According to DFT-r2SCAN, Ra3Np2N6 (space group I4/mmm) has a states at the Fermi level per eV per atom of its element (Ra 6d) of 0.13, a states at the Fermi level per eV per atom of its element (Np 6d) of 0.18, a states at the Fermi level per eV per atom of its element (Np 5f) of 0.93 and a states at the Fermi level per eV per atom of its element (N 2p) of 0.49.